Li4Fe3O6 (P1) | PBE+U | unit cell volume: 275.1 Å³ | number of formula units Z: 2 | volume per atom: 10.58 Å³
K2Co(H2P2O7)2·2H2O (P-1) | r²SCAN+U | cell volume (Z = 1): 357.4 Å³
Ba2ZnTeO6 (Fm-3m) | HSE06 hybrid DFT | unit cell volume (Z = 4): 539.6 Å³
Mg2Pt2Ga (C2/m) | HSE06 hybrid DFT | volume of the conventional unit cell (Z = 2): 173.7 Å³ | volume per atom: 17.37 Å³
wurtzite CdSe (P63mc) | DFT (PBEsol) | unit cell volume: 113.0 Å³ | number of atoms in the cell: 4
KOsOCl4 (C2/m) | r²SCAN+rVV10 | unit cell volume: 308.1 Å³ | number of formula units Z: 2
TaZrCN (R3m) | AM05 | conventional cell volume (hexagonal axes, 12 atoms): 136.8 Å³
hcp lanthanum | DFT (PBEsol) | volume of the conventional unit cell (2 atoms): 68.95 Å³
Cs2KPdCl5F (Cm) | r2SCAN meta-GGA | unit-cell volume: 579.4 Å³ | number of atoms in the cell: 20 | volume per atom: 28.97 Å³
Nb2V3Tl (Amm2) | r2SCAN meta-GGA | cell volume: 197.4 Å³ | number of formula units Z: 2
RuZnSn (I4/mmm) | r2SCAN meta-GGA | unit cell volume (Z = 4): 199.9 Å³
Y3Mg3Ir2Pd (P-62m) | r2SCAN meta-GGA | cell volume (Z = 1): 186.9 Å³
TiNbAl (P63/mmc) | r2SCAN meta-GGA | unit cell volume (Z = 2): 100.1 Å³
Ag3Sn (P63/mmc) | r2SCAN meta-GGA | cell volume: 150.8 Å³ | number of formula units Z: 2
CaNi (P63/mmc) | HSE03 | conventional cell volume: 87.81 Å³ | number of formula units Z: 2
niobium tetrafluoride (NbF4) (I4/mmm) | r²SCAN+rVV10 | unit cell volume (Z = 2): 129.1 Å³
La4CoTe2 (I4/mmm) | PET-OMat-S (machine-learned potential) | cell volume V: 434.1 Å³ | number of atoms in the cell: 14
Sr2Ag2AsP (P-6m2) | r2SCAN meta-GGA | volume of the unit cell: 144.7 Å³ | number of formula units Z: 1
SbSe2 (C2/c) | PET-OMat-S+D3(BJ) (machine-learned potential) | unit cell volume: 653.0 Å³ | number of atoms in the cell: 24
K2SrTaO4F (Pnma) | r2SCAN meta-GGA | unit cell volume (36 atoms): 676.1 Å³
CaPtSb (Pnma) | r²SCAN+rVV10 | volume of the conventional unit cell: 264.2 Å³ | number of atoms in the cell: 12
ThRhSi (I41md) | r2SCAN meta-GGA | volume of the unit cell (Z = 4): 250.2 Å³
MnFeScO4 (Imma) | HSE06 hybrid DFT | volume of the conventional unit cell: 321.4 Å³ | number of formula units Z: 4 | volume per atom: 11.48 Å³
Co3PdGe4 (C2/m) | MACE-MPA-0 (machine-learned potential) | volume of the conventional unit cell: 222.6 Å³ | number of formula units Z: 2 | volume per atom: 13.91 Å³
GdZrO4 (P-1) | r2SCAN meta-GGA | unit cell volume (Z = 12): 990.0 Å³ | volume per atom: 13.75 Å³
CrMnIrAl (F-43m) | r2SCAN meta-GGA | cell volume V: 219.5 Å³ | number of formula units Z: 4
antimony sulfoiodide (SbSI) (P3m1) | PET-OMat-S+D3(BJ) (machine-learned potential) | unit cell volume (Z = 1): 90.14 Å³
ordered ZnSe0.6Te0.4 (Imm2) | DFT (PBEsol) | unit-cell volume: 489.6 Å³ | number of atoms in the cell: 20
SrCaAsBr (P4/mmm) | PET-OMAD-S+D3(BJ) (machine-learned potential) | conventional cell volume (Z = 1): 108.2 Å³
CeCo2B2N (I4/mmm) | r2SCAN meta-GGA | cell volume (12 atoms): 127.0 Å³
Ta5W (P4/mmm) | r²SCAN+rVV10 | volume of the unit cell: 104.9 Å³ | number of formula units Z: 1
CoNiGeSi (P21) | DFT (PBEsol) | cell volume (Z = 2): 91.85 Å³